Simulation summary

Task: estimate the DFT-LDA result for R8 Si (R-3).
Answer: unit cell volume (hexagonal axes, 24 atoms) 420.8 Å³

Q: What does HSE06 hybrid DFT give for Ta5NbS6 (P-31m)?
A: The cell volume V is 181.5 Å³ and the number of formula units Z is 1.

Task: estimate the DFT (PBEsol) result for Rh4Co4Hg4Al3Ga (P-43m).
Answer: volume of the conventional unit cell (16 atoms) 227.5 Å³

Q: What does DFT (PBEsol) give for Au3Al2 (Pnma)?
A: The cell volume (20 atoms) is 347.7 Å³.

Q: What does vdW-DF-cx give for CaH4Se2Br2 (C2/m)?
A: The unit-cell volume is 390.0 Å³ and the number of atoms in the cell is 18.

Q: What does r2SCAN meta-GGA give for CsAgCl2 (R-3m)?
A: The unit cell volume (hexagonal axes, 12 atoms) is 355.2 Å³ and the volume per atom is 29.60 Å³.

Task: estimate the MACE-MPA-0 (machine-learned potential) result for Fe2IrNi2 (R-3m) (remark: not the ground state).
Answer: unit cell volume (hexagonal axes) 187.1 Å³ and number of atoms in the cell 15

Q: What does MACE-MPA-0 (machine-learned potential) give for BaSrHf2O6 (Fm-3m)?
A: The unit cell volume is 581.5 Å³ and the number of formula units Z is 4.

Q: What does WC give for MnAlPb (I4mm)?
A: The unit cell volume (Z = 2) is 113.6 Å³.

Q: What does r2SCAN meta-GGA give for Cr2Ga3Si (P4/mmm)?
A: The unit cell volume (12 atoms) is 183.8 Å³.

Task: estimate the DFT (PBE) result for Rb2TiTe3 (Cmcm).
Answer: unit-cell volume 983.0 Å³ and number of atoms in the cell 24

Q: What does DFT-LDA give for Cu7Cd (Fm-3m)?
A: The conventional cell volume (Z = 4) is 383.1 Å³ and the volume per atom is 11.97 Å³.

Task: estimate the DFT (PBEsol) result for HfWO4 (I41md).
Answer: cell volume V 282.3 Å³ and number of formula units Z 4

Task: estimate the r2SCAN meta-GGA result for Rh2NiSb (I4/mmm).
Answer: unit cell volume (8 atoms) 115.4 Å³

Q: What does r2SCAN meta-GGA give for Ba2CuZn (R3m)?
A: The volume of the unit cell (hexagonal axes) is 454.3 Å³, the number of formula units Z is 3 and the volume per atom is 37.86 Å³.

Q: What does rev-vdW-DF2 give for MnP-type NiSi (Pnma)?
A: The volume of the unit cell (8 atoms) is 96.84 Å³ and the volume per atom is 12.11 Å³.

Q: What does r2SCAN meta-GGA give for HfZrTiN3 (P3m1)?
A: The volume of the unit cell (6 atoms) is 66.45 Å³.

Task: estimate the r2SCAN+rVV10 result for LiCaScN2 (P3m1).
Answer: conventional cell volume 64.10 Å³, number of atoms in the cell 5 and volume per atom 12.82 Å³

Q: What does rev-vdW-DF2 give for SnZn3S4 (P-43m)?
A: The conventional cell volume is 183.8 Å³, the number of atoms in the cell is 8 and the volume per atom is 22.97 Å³.

Q: What does MS2 give for BaNbSbO6 (P312)?
A: The unit cell volume is 142.2 Å³ and the number of formula units Z is 1.

Task: estimate the r2SCAN meta-GGA result for Ir2CoSb (I4/mmm).
Answer: volume of the unit cell (Z = 2) 118.6 Å³

Q: What does PET-OMAD-S (machine-learned potential) give for orthorhombic Ni4B3?
A: The unit cell volume is 228.3 Å³, the number of atoms in the cell is 28 and the volume per atom is 8.153 Å³.

Q: What does DFT (PBE) give for Li2SbNbS6 (R-3)?
A: The cell volume (hexagonal axes) is 619.9 Å³ and the number of atoms in the cell is 30.

Task: estimate the HSE06+D3 result for cubic perovskite AgNiF3 (Pm-3m).
Answer: conventional cell volume (Z = 1) 61.50 Å³ and volume per atom 12.30 Å³

Task: estimate the r2SCAN meta-GGA result for Cs4TaS4Cl (Pmc21).
Answer: unit-cell volume (20 atoms) 834.4 Å³ and volume per atom 41.72 Å³

Q: What does r2SCAN meta-GGA give for YCrAs3 (Pmc21)?
A: The unit cell volume is 387.4 Å³ and the number of atoms in the cell is 20.

Q: What does PET-OMat-S (machine-learned potential) give for ZrGe (Fm-3m)?
A: The conventional cell volume (8 atoms) is 164.9 Å³ and the volume per atom is 20.61 Å³.

Q: What does DFT (PBEsol) give for ZnAlBiS (R3m)?
A: The unit cell volume (hexagonal axes, Z = 3) is 306.0 Å³.

Task: estimate the r2SCAN+U result for NaMo2O4 (C2/c).
Answer: conventional cell volume (Z = 4) 368.8 Å³

Q: What does r2SCAN meta-GGA give for SrMg2Ag (Cmcm)?
A: The cell volume V (Z = 4) is 433.1 Å³ and the volume per atom is 27.07 Å³.

Q: What does MS1 give for Li3LaAs2 (P-3m1)?
A: The cell volume V is 114.4 Å³, the number of atoms in the cell is 6 and the volume per atom is 19.07 Å³.

Task: estimate the r2SCAN meta-GGA result for Cs2NiMnF6 (R-3m).
Answer: unit cell volume (hexagonal axes) 980.4 Å³, number of formula units Z 6 and volume per atom 16.34 Å³